First-principles data

1. LuHfN2 (I41/amd): r2SCAN unit cell volume 196.2 Å³, number of atoms in the cell 16